ScPd2Zn3 (P6/mmm) / LDA / cell volume V 91.24 Å³ / number of formula units Z 1
Li3UO4 (I4/mmm, no. 139) / MACE-MPA-0 (machine-learned potential) / cell volume V 172.7 Å³ / number of formula units Z 2 / volume per atom 10.79 Å³
MgGeAs2 (magnesium germanium diarsenide) (I-42d, no. 122) / MACE-MPA-0 (machine-learned potential) / cell volume V (Z = 4) 410.2 Å³
Sr2AlTaO6 (strontium aluminum tantalate) (P4/mmm, no. 123) / r2SCAN / cell volume V (Z = 1) 120.8 Å³
InBiCl6 (P312, no. 149) / BEEF-vdW / cell volume V 254.6 Å³ / number of atoms in the cell 8
BaCeO3 (Pm-3m) / PBEsol / cell volume V (Z = 1) 86.54 Å³ / volume per atom 17.31 Å³
FeAlSi2 (Cmcm, no. 63) / SevenNet-0 (machine-learned potential) / cell volume V (Z = 4) 207.0 Å³ / volume per atom 12.94 Å³
CaSnO2S (P4mm) / rMS-RPBEl / cell volume V (5 atoms) 89.04 Å³
MgZn3Se2Te2 (Pmm2, no. 25) / r2SCAN / cell volume V 212.5 Å³ / number of formula units Z 1
CuGe2P3 (Imm2) / HSE06 / cell volume V 230.9 Å³ / number of formula units Z 2
LaPt2Ge2 (I4/mmm, no. 139) / LDA / cell volume V 187.9 Å³ / number of formula units Z 2
GaAl2NP2 (P3m1, no. 156) / PET-MAD-S 1.6 (machine-learned potential) / cell volume V (6 atoms) 101.4 Å³ / volume per atom 16.90 Å³
Ca2P2Se6 (P2_1/c, no. 14) / r2SCAN+rVV10 / cell volume V (Z = 2) 494.4 Å³
LaIrGeSi2 (I4mm, no. 107) / r2SCAN / cell volume V 187.7 Å³ / number of formula units Z 2
MgY2N (P6_3/mmc, no. 194) / r2SCAN / cell volume V 177.3 Å³ / number of atoms in the cell 8 / volume per atom 22.16 Å³
LuCuGa3 (Cmcm, no. 63) / r2SCAN / cell volume V 341.8 Å³ / number of atoms in the cell 20
ordered RuCu2Al2.5In1.5 (C2, no. 5) / PBEsol / cell volume V (28 atoms) 446.6 Å³
MnFePtNi5 (Pmm2, no. 25) / PET-OMat-S (machine-learned potential) / cell volume V (8 atoms) 94.84 Å³
ordered Mg0.25Cd0.75Te (R3m, no. 160) / MS1 / cell volume V (hexagonal axes) 836.7 Å³ / number of atoms in the cell 24 / volume per atom 34.86 Å³
SrGa4O7 (C2/c, no. 15) / PBEsol / cell volume V (48 atoms) 681.7 Å³
Co2Pt (I4/mmm) / PBEsol / cell volume V (Z = 2) 72.70 Å³
Ta2Zn3Al (R-3m) / r2SCAN / cell volume V (hexagonal axes, 18 atoms) 265.3 Å³ / volume per atom 14.74 Å³
PdAuSn8 (C222, no. 21) / PBEsol / cell volume V 483.5 Å³ / number of formula units Z 2
Lu2MoCo2 (Immm, no. 71) / r2SCAN / cell volume V 177.2 Å³ / number of formula units Z 2
HfV2Rh9 (P-3m1, no. 164) / PBEsol / cell volume V (12 atoms) 165.0 Å³
PtPdCo2 (Pmmm, no. 47) / PBE / cell volume V 53.62 Å³ / number of formula units Z 1
CoNiGeSi (Pmn21) / PBE / cell volume V 101.6 Å³ / number of formula units Z 2
MgO (F-43m) / SevenNet-0 (machine-learned potential) / cell volume V (8 atoms) 98.52 Å³ / volume per atom 12.32 Å³
Mg2Sn2PAs3 (Amm2) / MACE-MPA-0 (machine-learned potential) / cell volume V 886.9 Å³ / number of formula units Z 4
zincblende beryllium selenide (F-43m, no. 216) / BLYP / cell volume V 144.1 Å³ / number of formula units Z 4 / volume per atom 18.01 Å³
CdZn2S3 (I-4m2, no. 119) / PBE / cell volume V (12 atoms) 264.5 Å³
ordered Ge0.5Si2.5C (Pmm2, no. 25) / mBEEF / cell volume V (8 atoms) 117.7 Å³